First-principles data

crystal & space group & case & functional & result \\
\hline
Sr$_{5}$Sn$_{2}$ & C2/c & - & r²SCAN & shear elastic modulus 11.5 GPa; E 29.3 GPa; Poisson's ratio 0.27; ρ 3.78 g/cm^3; hydrostatic bulk modulus 20.4 GPa; universal elastic anisotropy index 2.2 \\
C18H12Br5Fe2N6S6 & R3 & - & r2SCAN+rVV10 & shear elastic modulus 5.5 GPa; E 14.5 GPa; Poisson's ratio 0.32; ρ 2.31 g/cm^3; hydrostatic bulk modulus 13.8 GPa; universal elastic anisotropy index 1.8 \\
TiWO4 & P-1 & no spin & r²SCAN & shear elastic modulus 96.5 GPa; E 254 GPa \\
HoScS$_{3}$ & Pnma & - & r²SCAN & shear elastic modulus 39.3 GPa; E 102 GPa; Poisson's ratio 0.29; ρ 4.82 g/cm^3; hydrostatic bulk modulus 79.3 GPa; universal elastic anisotropy index 0.65 \\
BaMgSn$_{3}$ & I$\bar{4}$m2 & - & r²SCAN & shear elastic modulus 5.7 GPa; E 16.2 GPa; Poisson's ratio 0.43; ρ 5.47 g/cm^3; hydrostatic bulk modulus 38.3 GPa; universal elastic anisotropy index 0.95 \\
KNaLaTaO$_{5}$ & P4/nmm & - & r²SCAN & shear elastic modulus 39 GPa; E 100 GPa \\
Sc$_{4}$BiP$_{3}$ & P6$_{3}$/mmc & - & r²SCAN & shear elastic modulus 51.9 GPa; E 131 GPa; Poisson's ratio 0.26; ρ 4.86 g/cm^3; hydrostatic bulk modulus 91.3 GPa; universal elastic anisotropy index 0.36 \\
laurionite-type Sr(OH)I & - & - & r²SCAN & shear elastic modulus 13.0 GPa; E 33.3 GPa; Poisson's ratio 0.29; ρ 4.30 g/cm^3; hydrostatic bulk modulus 25.5 GPa; universal elastic anisotropy index 0.50 \\
MgSnP$_{2}$O$_{7}$ & P$\bar{1}$ & - & r²SCAN & shear elastic modulus 37.1 GPa; E 91.8 GPa; Poisson's ratio 0.24; ρ 3.79 g/cm^3; hydrostatic bulk modulus 51.8 GPa; universal elastic anisotropy index 2.1 \\
Li$_{5}$MoO$_{5}$ & C2/m & - & r²SCAN & shear elastic modulus 71 GPa; E 176 GPa \\
Ni$_{3}$Sb$_{2}$S$_{2}$ & I2$_{1}$3 & - & r²SCAN & shear elastic modulus 26.1 GPa; E 70.8 GPa; Poisson's ratio 0.35; ρ 6.69 g/cm^3; hydrostatic bulk modulus 81.3 GPa; universal elastic anisotropy index 0.05 \\
BiSbO3 & Pnnm & - & r2SCAN+rVV10 & shear elastic modulus 16.6 GPa; E 43.3 GPa; Poisson's ratio 0.30; ρ 7.19 g/cm^3; hydrostatic bulk modulus 31.2 GPa; universal elastic anisotropy index 5.5 \\